{"formula": "Ca3Ga3Ge3O14", "sg": "P321, trigonal", "xc": "r2SCAN", "μ_0M [T]": 0.041, "Fermi-level spin polarization [%]": -100}